DFT results

SrCaCrNbO6 (space group Pc, monoclinic) by HSE06 hybrid DFT => size of the largest magnetic moment inside any chromium atomic sphere 2.42 μ_B
TbRu2Ge2 (space group I4/mmm) by r2SCAN meta-GGA => shortest Ru–Ge bond length 2.42 Å, shortest Tb–Ru bond length 3.24 Å